When magnesium tungstate [Pbcn] (T/K = 300) is calculated with r²SCAN, the κL,a is 5.8 W/(m K), the b-direction phonon thermal conductivity kph is 5.3 W/(m K) and the c-axis lattice thermal conductivity is 5.7 W/(m K).
We ran r²SCAN on MgZr2Rh3 [P4/mmm] (remark: metallic, and in good metals electrons carry most of the heat) and found that its κe at 300 K (Wiedemann–Franz, PBEsol) is 25 W/(m K), its bulk modulus divided by modulus of rigidity is 4.07, its longitudinal sound velocity is 4.79 km s⁻¹, its transverse sound velocity is 2.06 km s⁻¹, its mean sound velocity vm is 2.33 km s⁻¹, its Debye temp. is 270 K and its minimum lattice thermal conductivity κ_min is 0.75 W/(m K).
When CeGdPt6 [P4/mmm] is calculated with r²SCAN, the magnitude of ms(Gd) with SOC is 6.98 μ_B.
We ran HSE06+D3 on MgV2O2F8 [C2/m] ((001)-plane biaxial strain: +2%, cell clamped out of plane) and found that its mean nearest-neighbor separation is 1.756 Å, its shortest O–neighbor distance in the first coordination shell is 1.544 Å and its first-shell O bond distance (max.) is 1.544 Å.
When Cs4BiSbCl12 [I41/amd] is calculated with r2SCAN+rVV10 shifted to the HSE06 gap, the long-wavelength refractive index is 1.91, the ε∞ is 3.66, the refractive index n (λ = 589 nm) is 1.78, the birefringence in the long-wavelength limit is 0.025, the birefringence value (Δn) at λ = 589 nm is 0.043 and the optical absorption edge at 1 μm⁻¹ (direct transitions only) is 1.41 eV.
When Na4Bi3InS8 [R-3m] is calculated with HSE, the calculated energy band gap is 2.02 eV.
We ran r2SCAN with HSE06 band edges on S vacancy in LaCuOS [P4/nmm] (remark: further charges may be stable) and found that its no-phonon line energy for hole trapping by the defect in charge state -2 is 2.48 eV, its Franck-Condon shift dFC for capture of a hole by a center of charge -2 is 0.46 eV, its mean phonon energy Eph for capture of a hole by the -2 charge state is 22 meV, its lower limit of the Huang-Rhys parameter for hole capture at q = -2 is 20.7, its classical activation energy for non-radiative capture of a hole by the defect with charge -2 is 2.21 eV and its emission maximum assuming radiative hole capture by a center of charge -2 is 2.02 eV.
When Sr3AlP3 [Pnma] (T/K = 600) is calculated with r2SCAN+rVV10, the phonon thermal conductivity in the a direction inside one 100 nm grain is 0.74 W/(m K), the lattice contribution to the thermal conductivity along b within one grain of size 100 nm is 1.8 W/(m K) and the intragrain lattice thermal conductivity along c for a grain size of 100 nm is 0.84 W/(m K).
We ran r2SCAN+U+rVV10 on titanium(III) oxychloride [Pmmn] and found that its exfoliation energy normalised by in-plane area is 14.2 meV/Å^2, its E_exf per atom is 31 meV per atom, its IE (monolayer) is 6.15 eV and its electron affinity of the monolayer is 4.74 eV.
We ran r2SCAN+rVV10 on C5H6Br2S5 [P-1] and found that its elastic modulus c45 is -1.0 GPa, its elastic modulus c46 is -0.4 GPa and its elastic modulus c56 is 1.8 GPa.
We ran r²SCAN on the (131) surface of Sr3Ir2C [C2/c] (ending in Sr3Ir2C over Sr3Ir2C) and found that its shift of the outer C atoms toward the vacuum, relative to the slab midplane is -0.17 Å.
When CaCu2V2O8 [P21/c] is calculated with r2SCAN+U, the average volume per atom is 13.0 Å3/atom.
We ran LAK on CaAuMg3 [I4mm] (remark: doubtful: it includes the strain energy of another functional's geometry) and found that its formation energy from the elements is -0.31 eV atom⁻¹.
When CaCu2Ga2 [I4/mmm] is calculated with r²SCAN, the absorptive part of the interband relative permittivity at 3 eV is 5.8 and the absorptive part of the interband relative permittivity at 5 eV is 7.2.
When Rb2HgSe [Fm-3m] is calculated with r²SCAN, the lowest zone-centre optic mode frequency (negative when imaginary) is 43.99 1/cm.
When BaSr2As2 [P-3m1] is calculated with r2SCAN with spin–orbit coupling, the intrinsic conductivity normalised by the relaxation time τ at 900 K is 0.00052 ×10¹⁸ per Ω m s.